[DFT-PBEsol] CuCo2Ni [Pmm2] (remark: another spin order may be lower): magnetic moment = 4.03 μB/formula unit
[DFT (r2SCAN)] Nb2Mn3Al [P63/mmc]: magnetic moment per formula unit = 0.00 μB
[r2SCAN+rVV10] monoclinic NbO₂I [Cm, #8]: total spin moment per formula unit = 0.00 μB
[DFT (r2SCAN)] hexagonal ZrPt₃ [P6₃/mmc, #194]: net moment = 0.00 μB/formula unit
[DFT (r2SCAN)] MgTl2Bi [P4/mmm]: magnetic moment = 0.00 μB per formula unit
[DFT (r2SCAN)] rhombohedral Ti₇C₆N [R3̄, #148]: total magnetic moment = 0.00 μB per formula unit
[r2SCAN+U+rVV10] tetragonal SrCrHO₂ [P4/mmm, #123]: magnetic moment = 0.00 μB/formula unit
[HSE06+D3] tetragonal EuIrGe₃ [I4mm, #107]: total magnetic moment = 6.92 μB per formula unit
[hybrid DFT (HSE06)] monoclinic Al₁₅Ti₈O₃₆(AsO₄) [Pm, #6]: total spin moment = 0.00 μB/formula unit
[DFT (r2SCAN)] Y2CrPt3Ge4 [P-4m2]: total magnetic moment per formula unit = 0.00 μB
[r2SCAN+rVV10] monoclinic Cu₂HgGeTe₂Se₂ [C2, #5]: magnetic moment = 0.00 μB/formula unit
[DFT-PBEsol] cubic MnRhCd₂ [Fm3̄m, #225] (remark: another spin order may be lower): net magnetic moment = 3.73 μB/formula unit
[SCAN] trigonal MnTiSb₂ [P3̄m1, #164]: total spin moment = 4.54 μB per formula unit
[DFT (r2SCAN)] tetragonal CoNi₄Al₅ [P4/mmm, #123]: net moment = 0.64 μB/formula unit
[DFT-PBE] Ti11VO24 [Pmm2] (remark: another spin order may be lower): net moment = 1.00 μB/formula unit
[r2SCAN+rVV10] VWSe2Te2 [P3m1] (remark: another spin order may be lower): magnetic moment per formula unit = 1.00 μB